First-principles data

Formula & Space group & System & Functional & Result \\
\hline
KSeO$_4$ & P$\bar{1}$ & - & MACE-MPA-0 (machine-learned potential) & V/N 18 Å3/atom \\
Hf$_2$La$_2$O$_7$ pyrochlore & - & temperature: 300 & r2SCAN & c-axis κ$_{lat}$ at 300 K from first-principles Boltzmann transport (r²SCAN) 2.95 W/mK \\